Formula; Space group; Functional; Result
BaNd2CuO5; P4/mbm; DFT-r2SCAN; "Ba-projected mean phonon frequency 95 1/cm; Nd-projected mean phonon frequency 149 1/cm; Cu-projected mean phonon frequency 232 1/cm; O-projected mean phonon frequency 357 1/cm"
AcAsO2Ti; Cmcm; DFT-r2SCAN; "Ac-projected mean phonon frequency 105 1/cm; Ti-projected mean phonon frequency 209 1/cm; As-projected mean phonon frequency 160 1/cm; O-projected mean phonon frequency 375 1/cm"
edgarbaileyite (Hg6O7Si2); -; DFT-r2SCAN; "Hg-projected mean phonon frequency 83 1/cm; Si-projected mean phonon frequency 566 1/cm; O-projected mean phonon frequency 455 1/cm"
LiZnPO4·H2O; Pna21; DFT-r2SCAN; "Li-projected mean phonon frequency 434 1/cm; Zn-projected mean phonon frequency 187 1/cm; H-projected mean phonon frequency 1675 1/cm; P-projected mean phonon frequency 643 1/cm; O-projected mean phonon frequency 482 1/cm"
barium chromium nitride Ba3CrN3; P63/m; DFT-r2SCAN; "phonon band center 265 1/cm; Debye temp. (from avg. phonon frequency) 508 K; largest gap in the vibrational density of states (VDOS) 427 1/cm; zero-point energy (ZPE) 49.2 meV per atom; cv at 298 K 0.290 J g⁻¹ K⁻¹"
thiospinel Co2MnS4; -; DFT-r2SCAN; "Co-projected mean phonon frequency 252 1/cm; Mn-projected mean phonon frequency 187 1/cm; S-projected mean phonon frequency 294 1/cm"
Ca2Cu2ZrS5; C2/m; DFT-r2SCAN; "Ca-projected mean phonon frequency 148 1/cm; Cu-projected mean phonon frequency 125 1/cm; Zr-projected mean phonon frequency 143 1/cm; S-projected mean phonon frequency 240 1/cm"
ordered Zr0.5Ti0.5O2; P2/c; DFT-r2SCAN; "Zr-projected mean phonon frequency 209 1/cm; Ti-projected mean phonon frequency 331 1/cm; O-projected mean phonon frequency 455 1/cm"
calcium silver rhodium oxide Ca2AgRh3O8; R3m; DFT-r2SCAN; "Ag-projected mean phonon frequency 88 1/cm; Ca-projected mean phonon frequency 231 1/cm; Rh-projected mean phonon frequency 252 1/cm; O-projected mean phonon frequency 450 1/cm"
normal spinel magnesium gallate; -; DFT-r2SCAN; "Mg-projected mean phonon frequency 357 1/cm; Ga-projected mean phonon frequency 240 1/cm; O-projected mean phonon frequency 476 1/cm"
BaGeV2O8; P-3; DFT-r2SCAN; "Ba-projected mean phonon frequency 81 1/cm; Ge-projected mean phonon frequency 271 1/cm; V-projected mean phonon frequency 430 1/cm; O-projected mean phonon frequency 448 1/cm"
MgSO4; Pnma; DFT-r2SCAN; "Mg-projected mean phonon frequency 302 1/cm; S-projected mean phonon frequency 700 1/cm; O-projected mean phonon frequency 532 1/cm"
TlTaWO6; Ima2; DFT-r2SCAN; "Tl-projected mean phonon frequency 32 1/cm; Ta-projected mean phonon frequency 172 1/cm; W-projected mean phonon frequency 198 1/cm; O-projected mean phonon frequency 449 1/cm"
Cu3Mg2O6Sb; R-3c; DFT-r2SCAN; "Cu-projected mean phonon frequency 162 1/cm; Mg-projected mean phonon frequency 331 1/cm; Sb-projected mean phonon frequency 241 1/cm; O-projected mean phonon frequency 487 1/cm"
lithium hexafluoroplatinate(IV); P42/mnm; DFT-r2SCAN; "Li-projected mean phonon frequency 341 1/cm; Pt-projected mean phonon frequency 195 1/cm; F-projected mean phonon frequency 334 1/cm"
rubidium manganese chloride Rb3MnCl5; I4/mcm; r2SCAN+U+rVV10; "Rb-projected mean phonon frequency 71 1/cm; Mn-projected mean phonon frequency 177 1/cm; Cl-projected mean phonon frequency 133 1/cm"
TlFeS2; C2/m; DFT-r2SCAN; "Tl-projected mean phonon frequency 33 1/cm; Fe-projected mean phonon frequency 217 1/cm; S-projected mean phonon frequency 218 1/cm"
C3GeTi4; P63/mmc; DFT-r2SCAN; "Ti-projected mean phonon frequency 300 1/cm; Ge-projected mean phonon frequency 146 1/cm; C-projected mean phonon frequency 595 1/cm"
cesium rubidium protactinium selenide Cs2RbPaSe4; P2/m; r2SCAN+rVV10; "Cs-projected mean phonon frequency 53 1/cm; Rb-projected mean phonon frequency 90 1/cm; Pa-projected mean phonon frequency 109 1/cm; Se-projected mean phonon frequency 120 1/cm"
AuCrSnSe3; Cmcm; DFT-r2SCAN; "phonon band center 134 1/cm; Debye temp. (from avg. phonon frequency) 256 K; largest gap in the vibrational density of states (VDOS) 12 1/cm; zero-point energy (ZPE) 24.8 meV per atom; cv at 298 K 0.237 J g⁻¹ K⁻¹"
bismuth nickel indium oxide BiNiIn2O6; R3; r2SCAN+U; "phonon band center 293 1/cm; Debye temp. (from avg. phonon frequency) 561 K; largest gap in the vibrational density of states (VDOS) 7 1/cm; zero-point energy (ZPE) 54.4 meV per atom; cv at 298 K 0.348 J g⁻¹ K⁻¹"
Br2ORb4; I4/mmm; r2SCAN+rVV10; "Rb-projected mean phonon frequency 67 1/cm; O-projected mean phonon frequency 265 1/cm; Br-projected mean phonon frequency 60 1/cm"
columbite-type magnesium metavanadate; -; DFT-r2SCAN; "Mg-projected mean phonon frequency 291 1/cm; V-projected mean phonon frequency 357 1/cm; O-projected mean phonon frequency 463 1/cm"
B2 cesium chloride; -; r2SCAN+rVV10; "Cs-projected mean phonon frequency 60 1/cm; Cl-projected mean phonon frequency 117 1/cm"
silver zinc manganese selenide AgZnMn4Se8; F-43m; DFT-r2SCAN; "Ag-projected mean phonon frequency 95 1/cm; Zn-projected mean phonon frequency 131 1/cm; Mn-projected mean phonon frequency 179 1/cm; Se-projected mean phonon frequency 132 1/cm"
Mn2SnS4; Cmmm; DFT-r2SCAN; "Mn-projected mean phonon frequency 129 1/cm; Sn-projected mean phonon frequency 141 1/cm; S-projected mean phonon frequency 233 1/cm"
strontium iridium oxide SrIr2O6; P-31m; DFT-r2SCAN; "Sr-projected mean phonon frequency 124 1/cm; Ir-projected mean phonon frequency 191 1/cm; O-projected mean phonon frequency 452 1/cm"
cesium manganese chloride; R-3m; r2SCAN+U+rVV10; "Cs-projected mean phonon frequency 54 1/cm; Mn-projected mean phonon frequency 152 1/cm; Cl-projected mean phonon frequency 151 1/cm"
pyrochlore In2Ir2O7; -; DFT-r2SCAN; "phonon band center 340 1/cm; Debye temp. (from avg. phonon frequency) 653 K; largest gap in the vibrational density of states (VDOS) 125 1/cm; zero-point energy (ZPE) 63.3 meV per atom; cv at 298 K 0.294 J g⁻¹ K⁻¹"
MnSiF6; R-3; r2SCAN+U; "Mn-projected mean phonon frequency 198 1/cm; Si-projected mean phonon frequency 565 1/cm; F-projected mean phonon frequency 354 1/cm"
silver cadmium aluminum telluride AgCd2AlTe4; I-42m; r2SCAN+rVV10; "Ag-projected mean phonon frequency 76 1/cm; Cd-projected mean phonon frequency 95 1/cm; Al-projected mean phonon frequency 280 1/cm; Te-projected mean phonon frequency 109 1/cm"
AgIn5Se4S4; P-42m; r2SCAN+rVV10; "Ag-projected mean phonon frequency 75 1/cm; In-projected mean phonon frequency 123 1/cm; Se-projected mean phonon frequency 146 1/cm; S-projected mean phonon frequency 241 1/cm"